1. MoCu<sub>2</sub>Au<sub>2</sub> in No. 164: SevenNet-l3i5 (machine-learned potential) volume of the unit cell (Z = 1) 76.34 Å³, volume per atom 15.27 Å³
2. Ag4CuAu3P4 in I-42m: MACE-MPA-0 (machine-learned potential) unit-cell volume 430.9 Å³, number of formula units Z 2, volume per atom 17.95 Å³
3. GaAl2N3 in Cm: PBE unit cell volume (Z = 4) 264.1 Å³, volume per atom 11.00 Å³
4. In<sub>3</sub>Al<sub>4</sub>P<sub>4</sub>As<sub>3</sub> in No. 160: r2SCAN+rVV10 cell volume (hexagonal axes, Z = 3) 987.6 Å³
5. Ga<sub>4</sub>Se<sub>2</sub>STe<sub>3</sub> in No. 8: PBE+D3(BJ) cell volume 477.9 Å³, number of atoms in the cell 20
6. ordered Hf<sub>0.75</sub>Zr<sub>0.25</sub>N in No. 221: r²SCAN unit-cell volume 93.60 Å³, number of atoms in the cell 8
7. InP in No. 71: PET-MAD-S 1.6 (machine-learned potential) unit cell volume 82.84 Å³, number of atoms in the cell 4
8. PtGeS in No. 29: SCAN unit cell volume 201.5 Å³, number of atoms in the cell 12, volume per atom 16.79 Å³